Simulation summary

Task: estimate the AM05 result for GeSi₂Ti₂ (space group No. 71).
Answer: volume of the conventional unit cell 150.6 Å³ and number of formula units Z 2